With DFT-r2SCAN, we obtain for LaMgRuIn$_3$ in Pmma, no. 51 a cell volume V (12 atoms) of 274.6 Å³. With DFT-PBEsol, we obtain for Al$_4$GaP$_7$N$_{12}$ in P3m1, no. 156 a conventional cell volume (Z = 1) of 259.0 Å³. With DFT-PBEsol, we obtain for LiRhSe$_2$ in P$\bar{3}$m1, no. 164 a unit cell volume (4 atoms) of 70.00 Å³. With DFT-PBEsol, we obtain for Li$_3$LaAs$_2$ in P$\bar{3}$m1, no. 164 a volume of the conventional unit cell (Z = 1) of 112.1 Å³ and a volume per atom of 18.69 Å³.